First-principles data

Compound	Symmetry	Method	Remark	Result
Ba2 O6 Ru1 Ta1	Fm-3m	DFT (PBEsol)	-	M_tot per f.u. 1.00 Bohr magnetons
vanadium diphosphide (VP2)	I4/mcm	r2SCAN meta-GGA	-	magnetic moment per formula unit 0.00 μB
Ca3 N1 O3 Y1	I-42m	r2SCAN meta-GGA	-	net moment 0.00 μB/formula unit
Y3Si2	Cmmm	r2SCAN meta-GGA	the magnetic order is undecided	total magnetic moment 1.0 μB/formula unit
Al3 Mo2 Sr3	Cmcm	r2SCAN meta-GGA	the magnetic order is undecided	magnetic moment 0.38 μB/formula unit
MgHgZn2Te4	I-4	r2SCAN+rVV10	-	magnetic moment 0.00 μB/formula unit
Ba2 Ce1 In1 Se5	Cmc2_1	r2SCAN+rVV10	-	net moment per formula unit 1.00 μB
Fe2 Pd1 Pt6	C2/m	r2SCAN meta-GGA	-	total spin moment 8.92 μB/formula unit
C2 N6 Si3	R-3c	HSE06 hybrid DFT	-	magnetic moment per formula unit 0.00 μB
silver metatitanate (Ag2TiO3)	Cmcm	r2SCAN+U	-	total magnetic moment per formula unit 0.00 μB
C6 Co8 Sr3	Fmmm	DFT (PBE)	another spin order may be lower	total magnetic moment 3.26 μB per formula unit
Bi4 Cu3 Tm3	I-43d	r2SCAN meta-GGA	4f moments left out	magnetic moment 0.00 μB per formula unit
Sr2LaSc4Sb4S3	I4/mmm	r2SCAN meta-GGA	-	total magnetic moment 0.00 μB per formula unit
K2 Ni2 O7 Sb2	P-3m1	PBE+U	-	total spin moment per formula unit 0.00 μB
Ca3Ag4Si3	C2/m	r2SCAN meta-GGA	-	net magnetic moment 0.00 μB/formula unit
TaNbMoSe6	P1	r2SCAN+rVV10	the magnetic order is undecided	magnetic moment 0.53 μB per formula unit